First-principles data

According to r2SCAN+rVV10, CaB₂C₄ (Amm2) has a volume of the conventional unit cell (14 atoms) of 157.6 Å³.
At the r2SCAN level, LaEuAl₂O₆ (Imm2) shows a volume of the conventional unit cell of 213.2 Å³ and a number of atoms in the cell of 20.
At the r2SCAN+U level, Cu₃PdO₄ (Cmmm) shows a volume of the conventional unit cell of 179.7 Å³ and a number of atoms in the cell of 16.
According to SevenNet-l3i5 (machine-learned potential), B₂CS (I4̄2d) has a volume of the conventional unit cell of 144.0 Å³ and a number of formula units Z of 4.
At the PET-MAD-S 1.6 (machine-learned potential) level, Ru4PtGa5 (P4/mmm) shows a volume of the conventional unit cell (Z = 1) of 137.0 Å³ and a volume per atom of 13.70 Å³.
According to r2SCAN, O'3-sodium nickel oxide (C2/m) has a volume of the conventional unit cell of 78.16 Å³ and a number of formula units Z of 2.
According to r2SCAN+U, NiPd₂O₅ (Cc) has a volume of the conventional unit cell of 339.5 Å³ and a number of formula units Z of 4.
According to r2SCAN, Zr₆Al₄N₃ (C2/m) has a volume of the conventional unit cell of 1221 Å³ and a number of atoms in the cell of 78.
At the PBEsol level, KGeNO (Pmmn) shows a volume of the conventional unit cell (8 atoms) of 99.08 Å³ and a volume per atom of 12.38 Å³.
According to PBEsol, ZrTi₃B₂ (Cm) has a volume of the conventional unit cell of 163.5 Å³, a number of formula units Z of 2 and a volume per atom of 13.63 Å³.
At the r2SCAN level, Th₆Pt₄Sn₃ (I4/mcm) shows a volume of the conventional unit cell (52 atoms) of 1357 Å³ and a volume per atom of 26.10 Å³.
At the mBEEF level, Ga₄NP₂As (Pmm2) shows a volume of the conventional unit cell (Z = 1) of 146.1 Å³.
At the r2SCAN level, HfTiGeSiO₈ (Pm) shows a volume of the conventional unit cell of 119.7 Å³ and a number of formula units Z of 1.
At the r2SCAN level, Ag₃AuS₂ (R32) shows a volume of the conventional unit cell (hexagonal axes, 18 atoms) of 427.7 Å³ and a volume per atom of 23.76 Å³.
At the PBE level, RuCoSi₄ (R3̄m) shows a volume of the conventional unit cell (hexagonal axes) of 251.2 Å³ and a number of atoms in the cell of 18.
At the PET-OMat-S (machine-learned potential) level, ScNbSi (P4/nmm) shows a volume of the conventional unit cell of 111.7 Å³ and a number of formula units Z of 2.
At the PBEsol level, MnPt₆Ni₅ (P2/m) shows a volume of the conventional unit cell (12 atoms) of 155.5 Å³.
At the r2SCAN+rVV10 level, TlTcH2Br8 (C2/m) shows a volume of the conventional unit cell of 655.7 Å³ and a number of atoms in the cell of 24.
At the PBE level, FePd (iron palladium) (R3̄m) shows a volume of the conventional unit cell (hexagonal axes) of 83.97 Å³ and a number of formula units Z of 3.
According to r2SCAN, Th2Zn (I4/mcm) has a volume of the conventional unit cell (12 atoms) of 322.9 Å³.
At the r2SCAN+D3(BJ)-ATM level, LiLuC₂O₆ (R3̄) shows a volume of the conventional unit cell (hexagonal axes, Z = 3) of 307.8 Å³ and a volume per atom of 10.26 Å³.
At the r2SCAN+rVV10 level, SrLa2ZrO6 (R-3) shows a volume of the conventional unit cell (hexagonal axes) of 474.3 Å³ and a number of formula units Z of 3.
At the r2SCAN+U level, Sr₂CrWO₆ (P2₁/c) shows a volume of the conventional unit cell (Z = 2) of 242.6 Å³ and a volume per atom of 12.13 Å³.
At the PBEsol level, MnFe₅PtNi (Amm2) shows a volume of the conventional unit cell (16 atoms) of 190.8 Å³ and a volume per atom of 11.92 Å³.
According to GFN1-xTB (tight binding), B₃SbP₄ (P4̄m2) has a volume of the conventional unit cell of 115.1 Å³ and a number of formula units Z of 1.
At the r2SCAN level, HfGa₂ (I4₁/amd) shows a volume of the conventional unit cell (24 atoms) of 412.3 Å³.
At the HSE12s level, CaCu₂Zn₂ (I4/mmm) shows a volume of the conventional unit cell of 185.2 Å³, a number of formula units Z of 2 and a volume per atom of 18.52 Å³.
According to PBEsol, WO3 (P6322) has a volume of the conventional unit cell (Z = 2) of 95.48 Å³.
At the r2SCAN level, CaTm₄C₂O₃ (R3̄m) shows a volume of the conventional unit cell (hexagonal axes, 30 atoms) of 427.8 Å³ and a volume per atom of 14.26 Å³.
At the r2SCAN level, CaPd₉As (P4mm) shows a volume of the conventional unit cell of 177.3 Å³, a number of atoms in the cell of 11 and a volume per atom of 16.12 Å³.
At the PET-MAD-S 1.6 (machine-learned potential) level, BaPbTi₂O₆ (Fm3̄m) shows a volume of the conventional unit cell of 497.0 Å³ and a number of atoms in the cell of 40.
At the r2SCAN level, ZrSn2 (I41/amd) shows a volume of the conventional unit cell of 562.3 Å³ and a number of atoms in the cell of 24.